DFT results

nevskite (bismuth monoselenide) was studied in MACE-MPA-0+D3(BJ) (machine-learned potential), where its volume of the unit cell equals 351.9 Å³ and its number of atoms in the cell equals 12.